rhombohedral Sc8Hf2N9 [No. 166] | r²SCAN | net moment per formula unit 0.00 μB